Computed values

Task: estimate the r²SCAN result for Sc₃MgZn [#63].
Answer: net magnetic moment μ 0.24 μ_B/atom

Task: estimate the PBEsol+SOC result for CaCrO₃ [#221] (remark: not the ground state).
Answer: net magnetic moment μ 0.36 μ_B/atom

Task: estimate the r²SCAN result for Mn₅Se₈ [#164].
Answer: net magnetic moment μ 1.46 μ_B/atom

Q: What does r²SCAN give for Ti₄MoAu₃ [#123]?
A: The net magnetic moment μ is 0.34 μ_B/atom.